Simulation summary

vanadium nickel ruthenium germanide (VNiRuGe) in I-4m2
functional: r²SCAN
product of resistivity and electron mean free path along the least favourable axis: 41.2 ×10⁻¹⁶ Ω m²
degree of transport spin polarisation: 41 %

scandium nickel silicide (Sc3Ni4Si4) in Immm
functional: r²SCAN
product of resistivity and electron mean free path along the least favourable axis: 33.9 ×10⁻¹⁶ Ω m²

Co6InAs4 in P-6m2
functional: r²SCAN
product of resistivity and electron mean free path along the least favourable axis: 38.2 ×10⁻¹⁶ Ω m²

intermetallic Sr2Ni5Zn12 in R-3m
functional: r²SCAN
product of resistivity and electron mean free path along the least favourable axis: 22.3 ×10⁻¹⁶ Ω m²

Ti6C4As in Cmcm
functional: r²SCAN
product of resistivity and electron mean free path along the least favourable axis: 69.9 ×10⁻¹⁶ Ω m²

iridium antimonide (IrSb2) in Pnnm
functional: r²SCAN
product of resistivity and electron mean free path along the least favourable axis: 34.0 ×10⁻¹⁶ Ω m²

RaAgAmS3 in C2/m
functional: r2SCAN+rVV10
product of resistivity and electron mean free path along the least favourable axis: 516 ×10⁻¹⁶ Ω m²
degree of transport spin polarisation: 100 %

intermetallic LaPd2Bi2 in P2_1/m
functional: r2SCAN+rVV10
product of resistivity and electron mean free path along the least favourable axis: 32.9 ×10⁻¹⁶ Ω m²

lanthanum zinc aluminum silicide (La2Zn4AlSi3) in P-4m2
functional: r²SCAN
product of resistivity and electron mean free path along the least favourable axis: 29.5 ×10⁻¹⁶ Ω m²

lanthanum aluminum silicide (LaAlSi) in I4_1md
functional: r²SCAN
product of resistivity and electron mean free path along the least favourable axis: 128 ×10⁻¹⁶ Ω m²

Ti4C2SbSe in P-6m2
functional: r²SCAN
product of resistivity and electron mean free path along the least favourable axis: 33.8 ×10⁻¹⁶ Ω m²

intermetallic ScTi3Fe8 in R3m
functional: r²SCAN
product of resistivity and electron mean free path along the least favourable axis: 16.1 ×10⁻¹⁶ Ω m²
degree of transport spin polarisation: 14 %

Ca2CuAs2 in C2/m
functional: r²SCAN
product of resistivity and electron mean free path along the least favourable axis: 433 ×10⁻¹⁶ Ω m²

intermetallic Mg3Pd2Zn4 in C2/m
functional: r²SCAN
product of resistivity and electron mean free path along the least favourable axis: 20.9 ×10⁻¹⁶ Ω m²

LaRh5Ge2 in Immm
functional: r²SCAN
product of resistivity and electron mean free path along the least favourable axis: 16.5 ×10⁻¹⁶ Ω m²

La6GeSb5 in C2/m
functional: r2SCAN+rVV10
product of resistivity and electron mean free path along the least favourable axis: 34.9 ×10⁻¹⁶ Ω m²

barium copper ruthenium oxide (BaCuRuO5) in C2/c
functional: r2SCAN+U
product of resistivity and electron mean free path along the least favourable axis: 205 ×10⁻¹⁶ Ω m²

intermetallic Zr2Cr3Ir in Cmcm
functional: r²SCAN
product of resistivity and electron mean free path along the least favourable axis: 22.1 ×10⁻¹⁶ Ω m²
degree of transport spin polarisation: -3 %

intermetallic Ba8Ag5Au in I-4
functional: r²SCAN
product of resistivity and electron mean free path along the least favourable axis: 33.0 ×10⁻¹⁶ Ω m²

barium iridium silicide (BaIrSi2) in C222_1
functional: r²SCAN
product of resistivity and electron mean free path along the least favourable axis: 79.6 ×10⁻¹⁶ Ω m²

Sc4SnSbN in Cmcm
functional: r²SCAN
product of resistivity and electron mean free path along the least favourable axis: 39.1 ×10⁻¹⁶ Ω m²
degree of transport spin polarisation: 31 %

Y5Te6 in C2/m
functional: r2SCAN+rVV10
product of resistivity and electron mean free path along the least favourable axis: 26.3 ×10⁻¹⁶ Ω m²

intermetallic Ba2Ag5Au3 in Ibam
functional: r²SCAN
product of resistivity and electron mean free path along the least favourable axis: 39.7 ×10⁻¹⁶ Ω m²

intermetallic Zr2MnAl3 in P6_3/mmc
functional: r²SCAN
product of resistivity and electron mean free path along the least favourable axis: 49.5 ×10⁻¹⁶ Ω m²